DFT results

According to PET-OMat-S (machine-learned potential), Bi4Co3IrTi4 (P-43m) has a volume of the unit cell of 228.2 Å³, a number of formula units Z of 1 and a volume per atom of 19.02 Å³. According to PBE+D3(BJ), ClPW (P-6m2) has a unit cell volume of 101.5 Å³ and a number of atoms in the cell of 6. At the SevenNet-0 (machine-learned potential) level, Ge3Mg8O16Si (Pm) shows a volume of the unit cell of 312.4 Å³ and a number of formula units Z of 1. At the DFT (PBEsol) level, AgLuPd2 (C2/m) shows a unit cell volume (Z = 2) of 134.3 Å³. At the PBEsol+D3(BJ) level, InGaAs2 (P3m1) shows a conventional cell volume of 99.12 Å³, a number of formula units Z of 1 and a volume per atom of 24.78 Å³. At the PBEsol+D3(BJ)-ATM level, Ba2CaSrTe4 (Cmmm) shows a volume of the unit cell of 583.7 Å³ and a number of atoms in the cell of 16. According to PET-MAD-S 1.6 (machine-learned potential), GaNaTe2 (I-42d) has a unit cell volume (Z = 4) of 540.5 Å³. According to r2SCAN meta-GGA, Ba2O18Ru7 (P-1) has a volume of the unit cell (Z = 1) of 326.4 Å³. At the r2SCAN meta-GGA level, Y5Cu4Al (P4/mmm) shows a unit cell volume (Z = 1) of 213.4 Å³. At the r2SCAN meta-GGA level, B2CPa (I4_1/amd) shows a cell volume V (Z = 4) of 182.2 Å³. According to DFT (PBEsol), lithium hydride (Fm-3m) has a volume of the unit cell (8 atoms) of 62.71 Å³. According to DFT (PBEsol), Bi2Cs2Pd (Cmcm) has a cell volume (20 atoms) of 791.8 Å³. At the r2SCAN meta-GGA level, NNi2Si2Sr (I4/mmm) shows a unit cell volume (Z = 2) of 173.3 Å³. According to r²SCAN+rVV10, Br6SZn4 (F-43m) has a volume of the unit cell of 1300 Å³, a number of formula units Z of 4 and a volume per atom of 29.55 Å³. At the MACE-MPA-0 (machine-learned potential) level, FePSe (Pmn2_1) (remark: doubtful: it relaxed to a cell whose proportions differ from the given one's by over 8%) shows a unit cell volume (Z = 2) of 85.37 Å³. At the r2SCAN meta-GGA level, AgGaHg2S2Se2 (Cm) shows a unit cell volume of 406.2 Å³ and a number of formula units Z of 2.